Simulation summary

Li2Mn(SO4)2 [P21/c], (100) surface, ending in O (out of SO) over S (out of SO) and O by r²SCAN+U → calculated gap at face 4.55 eV
Sb3O4Cl [P2/c], (1 1 0)-oriented surface, outermost layer Sb, subsurface O by r²SCAN → calculated gap at face 3.10 eV